Calculated properties

Crystal; Symmetry; Method; Atomic volume [A^3/atom]
CaMnAl9; P6_3/mmc; r2SCAN meta-GGA; 17.8